Calculated properties

Ta₂Si₃N₆ in R3̄m, No. 166 was studied in DFT (r2SCAN), where its net magnetic moment equals 0.00 μB/formula unit.

La₅RuPb₃ in P6₃/mcm, No. 193 was studied in DFT (r2SCAN) (remark: the magnetic order is undecided), where its total magnetic moment equals 0.43 μB per formula unit.

Within DFT (r2SCAN), TiNb₂Fe₂Co₂Zn in P4̄m2, No. 115 is found to have a magnetic moment of 0.00 μB/formula unit.

CsGdZnO₃ in Cmcm, No. 63 was studied in DFT (r2SCAN), where its net magnetic moment equals 0.00 μB/formula unit.

CaPd2AsP in I4/mmm was studied in DFT (r2SCAN), where its total moment μ_tot equals 0.00 μB per formula unit.

AlRe₃O₁₂ in R3m, No. 160 was studied in r2SCANh, where its total spin moment equals 0.00 μB per formula unit.

Within DFT (LDA), Li₄TiH₄ in I4/m, No. 87 (remark: another spin order may be lower) is found to have a net moment per formula unit of 2.10 μB.

Sr3YMoO6 in R-3c was studied in DFT (r2SCAN), where its magnetic moment equals 0.00 μB per formula unit.

Y₂InN₃ in Immm, No. 71 was studied in DFT (r2SCAN), where its magnetic moment equals 0.00 μB/formula unit.

L10 FeNi in P4/mmm was studied in DFT (r2SCAN), where its total magnetic moment per formula unit equals 3.44 μB.

CsInTe₃ in P2₁/c, No. 14 was studied in r2SCAN+rVV10, where its total moment μ_tot equals 0.00 μB per formula unit.

ilmenite-type TiSnO₃ was studied in vdW-DF-cx, where its total magnetic moment equals 0.00 μB per formula unit.

Within DFT (r2SCAN), Mo₃Co₂BeC in Fd3̄m, No. 227 is found to have a net magnetic moment of 0.00 μB/formula unit.

Within DFT (r2SCAN), CsLuCdTe₃ in Cmcm, No. 63 is found to have a total magnetic moment of 0.00 μB per formula unit.

Mo₃BeC₄ in R3̄m, No. 166 was studied in DFT (r2SCAN), where its magnetic moment equals 0.00 μB per formula unit.

Within DFT (PBE), Fe₃Ag in Pm3̄m, No. 221 is found to have a net magnetic moment of 7.52 μB/formula unit.